crystal	symmetry	system	experimental value	method	remark	result
Ge₂InLa₅	I4/mcm	-	-	r2SCAN meta-GGA	-	logarithmic derivative of the magnetic moment with respect to volume 1.41; bulk modulus of elasticity 36.3 GPa
O₉P₂Ti₂	P1̄	Ti-site Ga, Wyckoff 2i, at 0.14 0.38 0.31 in direct coordinates	-	r2SCAN with HSE06 band edges	further charges may be stable	unpaired electron number in the q = 0 state 1; unpaired electron number in the q = -1 state 0.00
LaTi4(PO4)6	P1	-	-	HSE06 hybrid DFT	-	size of the largest magnetic moment inside any titanium atomic sphere 0.69 μ_B
HfSi on BAs(001)	-	-	-	r2SCAN with HSE06 band edges	this method failed a lab check: a barrier's change between two contacts on one III–V crystal; this method failed a lab check: a barrier's change between two nitrides or other such compounds on Si or Ge	electron injection barrier 1.18 eV; hole injection barrier 0.586 eV
cobalt disilicide	I4/mcm	-	CoSi2 (cubic, Fm-3m): density = 4.94 g/cm³ (theoretical density)	r2SCAN meta-GGA	-	lattice constant a 5.435 Å; lattice parameter c 4.802 Å; calculated density 5.389 g/cm³; mean nearest-neighbour distance 2.373 Å; mean bond length at the Co site for 10-fold coordination 2.378 Å
HfTe₃Tl₂	P2₁/m	-	-	r2SCAN meta-GGA	-	calculated density 7.85 g/cm³; E_hull (compound itself excluded from the hull) -5 meV per atom; cohesive energy of the solid 3.58 eV per atom
C₈H₆N₂S₆	P2₁/c	0.5 GPa	-	rVV10	-	harmonic mean of the directional hole effective masses 0.902 m₀
zinc monosulfide	P3m1	-	ZnS (zincblende, F-43m): electronic permittivity = 5.07	r2SCAN meta-GGA	-	Raman shift Δν̃ of the most intense peak 274 cm-1; integrated intensity of the strongest Raman line as a percentage of the total 43; Raman scattering efficiency of the most intense mode 15 ×10⁻⁹ per cm per sr; total Raman scattering efficiency 35 ×10⁻⁹ per cm per sr; average electronic contribution to the dielectric constant 5.42
In(SH)S	Pmn21	-	-	r2SCAN meta-GGA	-	elastic shear modulus 24.0 GPa; modulus of elasticity 62.5 GPa; Poisson's coefficient ν 0.30; calculated density 4.05 g/cm³; bulk modulus of elasticity 51.6 GPa; universal elastic anisotropy (AU) 1.1
ordered BaGaTa₀.₅Nb₀.₅O₅	P1̄	(001) plane strained biaxially by +2.4%	-	GGA-PBEsol	-	lowest zone-centre optic mode frequency (negative when imaginary) 62.93 cm-1; average electronic part of the relative permittivity 4.504; zero-frequency electronic refractive index (directional average) 2.122
ordered Rb₀.₅Li₀.₅Al₄VO₉	P3̄m1	-	-	r2SCAN meta-GGA	-	bulk modulus K 65 GPa
HgSb₂	P3̄m1	-	-	PBEsol + SOC	-	superconducting pairing gap 0.33 meV; relative spread of the superconducting gap 38 %; London penetration depth λL 44 nm; superconducting coherence length 380 nm; γ (with electron-phonon mass enhancement) 4.4 mJ/(K² mol of formula units); Fermi-level density of states g(EF) summed over spin 0.36 per eV per atom